First-principles data

Task: estimate the r2SCAN meta-GGA result for pyrochlore Lu$_{2}$Ti$_{2}$O$_{7}$ (pressure: 4.5 GPa) (remark: without LO-TO splitting).
Answer: highest Γ-point phonon frequency 822 cm⁻¹

Q: What does DFT-LDA give for HfMoS$_{2}$Te$_{2}$ in P$\bar{6}$m2, No. 187?
A: The mean atomic volume is 21 Å^3/atom.

Task: estimate the r2SCAN+U result for K$_{3}$MoO$_{4}$ in P2$_{1}$/m, No. 11.
Answer: mean atomic volume 20 Å^3/atom

Q: What does r2SCAN with HSE06 band edges give for a substitutional K impurity at the Ba site in BaGa(BO$_{3}$)F$_{2}$ in P6$_{3}$/m, No. 176 (at the defect's most favorable μ limit) (remark: further charges may be stable)?
A: The formation energy (E$_{F}$ = E$_{g}$/2) is -0.13 eV.

Q: What does r2SCAN shifted to the HSE06 gap give for NaTlSnF6 in P312?
A: The zero-frequency electronic refractive index is 1.50, the high-frequency dielectric constant ε$_{∞}$ is 2.24, the index of refraction n for 589 nm light is 1.51, the static electronic birefringence is 0.001, the refractive-index anisotropy at 589 nm is 0.002 and the Abbe coefficient is 41.

Q: What does r2SCAN meta-GGA give for Ta$_{2}$Nb$_{4}$As$_{3}$Bi$_{3}$ in Cm, No. 8 ((100) biaxial strain, ε = -3%)?
A: The mean atomic volume is 20 Å^3/atom.

Q: What does r2SCAN+rVV10 and r2SCAN give for PtS$_{2}$ in R$\bar{3}$m, No. 166?
A: The vibrational frequency with the highest IR intensity is 315 cm⁻¹, the integrated intensity of the strongest infrared absorption band is 331 km/mol, the sum of IR intensities is 355 km/mol and the maximum polar LO phonon wavenumber is 338 cm⁻¹.

Task: estimate the PBEsol+DMFT result for a substitutional In impurity at the Mo site (site 1 of 3) in V$_{3}$Mo$_{5}$N$_{8}$ in P$\bar{6}$m2, No. 187 (20% In substitution).
Answer: largest screened d-shell local moment in the paramagnetic phase 0.544 μB and largest unscreened (instantaneous) d-shell local moment 1.781 μB

Q: What does vdW-DF2 give for Li$_{3}$RhO$_{4}$ in Cmmm, No. 65 (remark: not the ground state)?
A: The magnetic moment per atom is 0.2 μB per atom.

Q: What does GW (G0W0 from PBEsol) give for dehydroxylated pyrophyllite (Al2Si4O11) in P-1 (+1.5% biaxial strain in the (001) plane)?
A: The calculated E$_{gap}$ is 7.1 eV.

Task: estimate the r2SCAN+rVV10 result for SnGeS$_{3}$ in P2$_{1}$/c, No. 14.
Answer: ratio of bulk modulus to shear modulus 1.23, v$_{l}$ 3.20 km/s, transverse elastic wave velocity v$_{t}$ 2.00 km/s, Debye sound velocity v$_{D}$ 2.20 km/s, Debye temperature (Θ$_{D}$) 225 K and minimum lattice thermal conductivity κ$_{min}$ 0.47 W/m·K

Task: estimate the r2SCAN meta-GGA result for a substitutional P impurity at the C site (next to 3 Ta and 3 W) in TaWMo$_{2}$C$_{4}$ in P3m1, No. 156 (substituted fraction x = 1/16).
Answer: energy of substitution 0.6 eV

Q: What does r2SCAN with HSE06 band edges give for Ca on Cs's site in CsNO2 in P3121?
A: The unpaired electron count at charge +1 is 0.00, the unpaired electron count at charge 0 is 1 and the unpaired electron count at charge -1 is 0.00.

Q: What does r2SCAN+rVV10 give for KLaPo2 in R-3m?
A: The formation energy relative to the convex hull is 0.0 meV atom⁻¹, the crystal binding energy relative to isolated atoms is 3.99 eV/atom, the volumetric mass density is 6.08 g/cm³ and the ΔE$_{f}$ with SOC is -1.387 eV/atom.

Task: estimate the r2SCAN meta-GGA result for Pd3ZnB (palladium zinc boride) in Cc, #9.
Answer: mean atomic volume 13 Å^3/atom

Q: What does r2SCAN meta-GGA give for Ir2ZnB (iridium zinc boride) in Cmcm, #63?
A: The wavelength of the dip in reflectivity is 700 nm and the reflectance at the dip minimum is 44 %.

Q: What does r2SCAN+rVV10 with HSE06 band edges give for a substitutional Al impurity at the Zn site in Zn$_{2}$SnSe$_{4}$ in I$\bar{4}$, No. 82 (Wyckoff 2c, x = 0, y = 0.5, z = 0.25, in the chemical potential limit that most favors the defect)?
A: The formation energy (E$_{F}$ = E$_{g}$/2) is 0.08 eV.

Q: What does r2SCAN meta-GGA give for NaLu(CO$_{3}$)$_{2}$ in C2/c, No. 15?
A: The electron density-of-states effective mass is 2.2 m₀, the effective conduction band density of states (300 K) is 8.5e+19 cm⁻³, the spacing of the two lowest CBs is 0.37 eV, the m$_{h}$* is 7.7 m₀, the density of states effective mass of holes is 14 m₀ and the N$_{V}$ (300 K) is 1.3e+21 cm⁻³.

Task: estimate the r2SCAN+U result for V$_{2}$O$_{3}$F$_{3}$ in P1, No. 1.
Answer: bandgap pressure coefficient α$_{P}$ -11.8 meV/GPa, calculated change in band gap per unit volumetric strain 0.32 eV, calculated direct-gap volume deformation potential a$_{V}$ 0.16 eV, normalized volume derivative of the magnetic moment, (V/M)(dM/dV) 0.16 and bulk modulus 26.9 GPa

Task: estimate the r2SCAN+rVV10 result for InBi$_{3}$ in P$\bar{3}$m1, No. 164.
Answer: formation energy 0.0 eV/atom

Task: estimate the r2SCAN meta-GGA result for WCr$_{5}$ in Cmmm, No. 65.
Answer: N(E$_{F}$) 0.18 per eV per atom

Task: estimate the r2SCAN+rVV10 result for Pnnm CrB4(001) on I4/mcm Co2B(211).
Answer: ideal work of separation 4.57 J m⁻², minimum distance across the interface d$_{min}$ 1.76 Å and junction contact potential -0.306 eV

Task: estimate the r2SCAN meta-GGA result for Y3As2P in P-3m1.
Answer: Drude plasma frequency 1.73 eV, root mean square (RMS) electron velocity on the Fermi surface 5.93 ×10⁵ m/s, electrical resistivity times electron MFP 99.2 ×10⁻¹⁶ Ω m², lowest free-carrier plasma energy 1.72 eV, maximum plasma energy ħω_p 1.74 eV and ρλ along the most favorable axis 98.5 ×10⁻¹⁶ Ω m²

Q: What does BEEF-vdW give for SAt in P-1 (remark: doubtful: it relaxed to a cell whose proportions differ from the given one's by over 8%)?
A: The lowest ω$_{opt}$(Γ) (< 0 if imaginary) is 41.16 cm⁻¹.